Q: What does r²SCAN+rVV10 give for the I-42d SiO2 (001)/Ia-3 Sc2O3 (100) interface, fit 2?
A: The shortest distance across is 1.61 Å.

Q: What does r²SCAN+rVV10 give for the Pm-3m LiTl (111)/Fm-3m ZrO2 (111) interface?
A: The shortest distance across is 1.83 Å and the interface dipole is -0.08 eV.

Task: estimate the r²SCAN+rVV10 result for the Pm-3m YPd3 (100)/I-4 Cu2ZnGeTe4 (001) interface.
Answer: shortest distance across 2.34 Å and interface dipole -0.352 eV

Task: estimate the r²SCAN+rVV10 result for the Pnma TiSi (210)/C2/m Ni3Sn4 (100) interface.
Answer: shortest distance across 2.15 Å

Task: estimate the r²SCAN+rVV10 result for the P63/mmc AuSn (10-11)/F-43m InSb (100) interface.
Answer: shortest distance across 2.69 Å

Task: estimate the r²SCAN+rVV10 result for the Pm-3m HoRh (110)/Fm-3m GeTe (110) interface.
Answer: shortest distance across 2.46 Å and interface dipole -0.96 eV

Task: estimate the r²SCAN+rVV10 result for Fm-3m Ag(100) on P-43m Cu3VSe4(100).
Answer: shortest distance across 2.58 Å

Q: What does r²SCAN+rVV10 give for the Fm-3m Pd (110)/F-43m BAs (110) interface?
A: The shortest distance across is 2.07 Å and the interface dipole is -0.280 eV.

Task: estimate the r²SCAN+rVV10 result for Fm-3m CsH(110) on Pnma LaYO3(001).
Answer: shortest distance across 2.39 Å

Task: estimate the r²SCAN+rVV10 result for the Fm-3m Ag (111)/I-42d AgAlSe2 (103) interface, fit 2.
Answer: shortest distance across 2.63 Å and interface dipole -0.734 eV

Q: What does r²SCAN+rVV10 give for P63/mmc La(0001) on P-3m1 Cs2PtC2(10-10)?
A: The shortest distance across is 2.80 Å and the interface dipole is 2.03 eV.

Task: estimate the r²SCAN+rVV10 result for the Fm-3m ScAs (100)/P4/mbm RbAlF4 (001) interface.
Answer: shortest distance across 3.64 Å and interface dipole 0.29 eV

Task: estimate the r²SCAN+rVV10 result for Pm-3m LaPd3(111) on P-6m2 InSe(0001).
Answer: shortest distance across 2.42 Å and interface dipole -1.18 eV

Q: What does r²SCAN+rVV10 give for the I-42d SiO2 (110)/I-42d CuGaSe2 (101) interface?
A: The shortest distance across is 1.81 Å.

Task: estimate the r²SCAN+rVV10 result for the P42/mnm IrO2 (110)/Cmce Ba5Sb4 (100) interface.
Answer: shortest distance across 2.34 Å and interface dipole 1.60 eV

Q: What does r²SCAN+rVV10 give for the P63/mmc V2AlC (0001)/R-3m Bi2GeTe4 (0001) interface?
A: The shortest distance across is 2.59 Å.